With GGA-PBEsol, we obtain for rhombohedral In2Ga5As6Sb in R3m a lowest zone-center optical phonon frequency (negative if imaginary) of 27.32 1/cm.